La2ZrPt3Ge4 (P-4m2); r2SCAN; La 5d partial density of states at the Fermi level per eV per La atom: 0.42; La 4f partial density of states at the Fermi level per eV per La atom: 0.077; Zr 4d partial density of states at the Fermi level per eV per Zr atom: 0.86; Pt 5d partial density of states at the Fermi level per eV per Pt atom: 0.24; Ge 4s partial density of states at the Fermi level per eV per Ge atom: 0.035; Ge 4p partial density of states at the Fermi level per eV per Ge atom: 0.26
Ba$_2$Pt$_6$GaP (barium platinum gallium phosphide) (R-3m); r2SCAN; Bader partial charge averaged over Ba sites: 1.38 e; Bader partial charge averaged over Pt sites: -0.58 e; Bader partial charge averaged over Ga sites: 0.68 e; Bader partial charge averaged over P sites: 0.07 e
Sr2NiAuAl4 (Amm2), -3% biaxial strain in the (001) plane, other dimensions held; PBEsol; average DOS within approximately ±0.2 eV of the Fermi level: 0.478 states/eV per atom; direction-averaged in-plane stress σ$_{ip}$ (positive for tension): -5.953 GPa
Ba3CdTa2O9 (P-3m1), Ni on Ta's site; r2SCAN with HSE06 band edges; zero-phonon energy for electron capture at a centre of charge -1: 2.59 eV; Franck-Condon shift d$_{FC}$ for capture of an electron by a center of charge -1: 0.92 eV; mean phonon energy of the q → q − 1 electron-capture transition with q = -1: 70 meV; lower bound on the Huang–Rhys factor S for electron capture in charge state -1: 13.2; classical barrier for nonradiative electron capture in the -1 charge state: 0.76 eV; E$_{em}$ (radiative e⁻ capture, initial charge -1): 1.67 eV
Fe5Ni (P4/mmm), -3% uniaxial strain along [001]; SCAN+rVV10 (remark: not the ground state); magnetic moment: 2.43 μ_B/atom
MgHgSn$_2$P$_4$ (magnesium mercury tin phosphide) (I-4), antisite Mg on the Sn sublattice, site 2d at 0 0.5 0.75; r2SCAN+rVV10 with HSE06 band edges (remark: further charges may be stable); transition level ε(−/2−) measured from the VBM: 0.37 eV; transition level ε(−/2−) measured down from the CBM: 0.98 eV
Sr-Ca-Au compound SrCa$_3$Au (Pm-3m); r2SCAN; mean atomic volume: 40.1 Å³ per atom
HfAlB$_4$ (hafnium aluminum boride) (P6/mmm), 2 + 2 superlattice; r2SCAN+SOC; mean atomic volume: 9.2 Å³ per atom
MoMnAs$_2$ (molybdenum manganese arsenide) (Pmn2$_1$); r2SCAN; magnetic moment: 0.77 μ_B/atom
HfTi$_2$C$_3$ (hafnium titanium carbide) (I4/mmm), (110) surface plane, 13.3 Å film; HSE06; average DOS within approximately ±0.2 eV of the Fermi level: 0.105 states/eV per atom
Mg-Ga-Sn compound Mg$_2$Ga$_6$Sn (Imm2); r2SCAN; single-crystal elastic constant C11: 76.8 GPa; single-crystal elastic constant C12: 29.8 GPa; single-crystal elastic constant C13: 47.3 GPa; single-crystal elastic constant C22: 93.3 GPa; single-crystal elastic constant C23: 50.6 GPa; single-crystal elastic constant C33: 85.3 GPa
rhombohedral barium metatitanate, Ni at an interstitial site; r2SCAN with HSE06 band edges (remark: further charges may be stable); number of unpaired spins in charge state +4: 2; number of unpaired spins in charge state +3: 1; number of unpaired spins in charge state +2: 0.00; number of unpaired spins in charge state +1: 1
Zn-In-Ga compound Zn$_4$In$_2$Ga$_5$ (C2/m); r2SCAN; absorptive part of the interband relative permittivity at 0.5 eV: 139; absorptive part of the interband relative permittivity at 0.75 eV: 130; absorptive part of the interband relative permittivity at 1 eV: 98; absorptive part of the interband relative permittivity at 1.25 eV: 71; absorptive part of the interband relative permittivity at 1.5 eV: 50; absorptive part of the interband relative permittivity at 2 eV: 29
AgAlSeS (Cc), Sr on Ag's site, in the growth that favours it most; r2SCAN with HSE06 band edges; formation energy with the Fermi level at midgap: 1.55 eV
C$_{12}$H$_{12}$Br$_2$CuN$_2$O$_3$ (P-1); HSE06; theoretical band gap: 3.78 eV
LiSr$_2$PO (P4/mmm); B1WC; theoretical minimum vertical band gap: 0.769 eV